We ran r2SCAN+rVV10 on the CdSe (10-10) (P6_3mc)/V2O5 (001) (P2_1/m) interface and found that its ideal work of separation (W_sep) is 0.25 J/m², its shortest interatomic distance across the interface is 2.36 Å and its interface dipole potential is -1.34 eV.

We ran r2SCAN+rVV10 on the CsBr (110) (Pm-3m)/ZrO2 (110) (Fm-3m) interface and found that its ideal work of separation (W_sep) is 0.545 J/m², its shortest interatomic distance across the interface is 2.98 Å and its interface dipole potential is -0.963 eV.

We ran r2SCAN+rVV10 on Cmcm Hf3AlN(001) on Imma Ca3GeO(110) (remark: this method failed a lab check: work of separation) and found that its ideal work of separation (W_sep) is 2.24 J/m².

When the Bi2Sn2O7 (110) (Fd-3m)/ZnTe (110) (F-43m) interface is calculated with r2SCAN+rVV10, the ideal work of separation (W_sep) is 0.45 J/m², the shortest interatomic distance across the interface is 1.96 Å and the interface dipole potential is -0.27 eV.

When R-3m Sb2Te3(0001) on R-3m GeSb2Te4(0001) is calculated with r2SCAN+rVV10, the ideal work of separation (W_sep) is 0.339 J/m², the shortest interatomic distance across the interface is 3.90 Å and the interface dipole potential is 0.00723 eV.

When the AlN (10-10) (P6_3mc)/BaAl2O4 (0001) (P6_322) interface is calculated with r2SCAN+rVV10, the ideal work of separation (W_sep) is 2.80 J/m², the shortest interatomic distance across the interface is 1.79 Å and the interface dipole potential is 0.776 eV.

When the InAs (110) (F-43m)/HfS3 (001) (P2_1/m) interface is calculated with r2SCAN+rVV10, the ideal work of separation (W_sep) is 0.20 J/m², the shortest interatomic distance across the interface is 2.31 Å and the interface dipole potential is -0.72 eV.

When the LaZn5 (10-10) (P6/mmm)/IrGe (101) (Pnma) interface is calculated with r2SCAN+rVV10, the ideal work of separation (W_sep) is 3.13 J/m², the shortest interatomic distance across the interface is 2.44 Å and the contact potential difference is -1.06 eV.

We ran r2SCAN+rVV10 on Zn(0001) on GaN(10−10) (wurtzite structure) (remark: this method failed its lab check) and found that its separation work is 1.27 J/m², its W_ad (capped at 2γ_metal) is 1.15 J/m² and its wetting angle is 0 deg.

When the Au (100) (Fm-3m)/SnO2 (110) (P4_2/mnm) interface is calculated with r2SCAN+rVV10 (remark: this method failed a lab check: work of separation), the ideal work of separation (W_sep) is 1.19 J/m².

When the RuAl (110) (Pm-3m)/Rb2O (110) (Fm-3m) interface, fit 4 is calculated with r2SCAN+rVV10 (remark: this method failed a lab check: work of separation), the ideal work of separation (W_sep) is 1.18 J/m².

We ran r2SCAN+rVV10 on the Au (110) (Fm-3m)/AgAlSe2 (101) (I-42d) interface (remark: this method failed a lab check: work of separation) and found that its ideal work of separation (W_sep) is 1.28 J/m².